DFT results

alpha-CrF4 (P42/mnm) | r2SCAN+U+rVV10 and HSE06 | highest polar longitudinal optical phonon frequency: 845 cm-1
LaAgTiO4 (#129) | r2SCAN meta-GGA | highest polar longitudinal optical phonon frequency: 845 cm-1
ZnCr2VO6 (P1) | r2SCAN+U and HSE06 | highest polar longitudinal optical phonon frequency: 777 cm-1
BaAg2GeSe4 (I222) | r2SCAN and r2SCAN+rVV10 | highest polar longitudinal optical phonon frequency: 289 cm-1
CuInHfSe2S (#63) | r2SCAN meta-GGA | highest polar longitudinal optical phonon frequency: 288 cm-1
NaGaSiO4 (#173) | r2SCAN meta-GGA | highest polar longitudinal optical phonon frequency: 1038 cm-1
potassium lanthanum hexacyanoferrate(II) (#163) | r2SCAN meta-GGA | highest polar longitudinal optical phonon frequency: 2110 cm-1
Cu4O3 (I41/amd) | PBEsol+U | highest polar longitudinal optical phonon frequency: 657 cm-1
lanthanum(III) molybdate (#15) | r2SCAN meta-GGA | highest polar longitudinal optical phonon frequency: 952 cm-1
C4H12AgNS5 (#9) | r2SCAN and r2SCAN+rVV10 | highest polar longitudinal optical phonon frequency: 3151 cm-1
Sc4Ti3O12 (#2) | r2SCAN meta-GGA | highest polar longitudinal optical phonon frequency: 809 cm-1
ordered Hf0.5Zr0.5GeO4 (#119) | r2SCAN meta-GGA | highest polar longitudinal optical phonon frequency: 901 cm-1
SrZn2O3 (#71) | r2SCAN meta-GGA | highest polar longitudinal optical phonon frequency: 647 cm-1
La2Zr2O5Se2 (I4/mmm) | r2SCAN meta-GGA | highest polar longitudinal optical phonon frequency: 944 cm-1
beta-mercuric iodate | r2SCAN and r2SCAN+rVV10 | highest polar longitudinal optical phonon frequency: 796 cm-1
AgCrZrS4 (Imma) | r2SCAN and PBEsol+U | highest polar longitudinal optical phonon frequency: 369 cm-1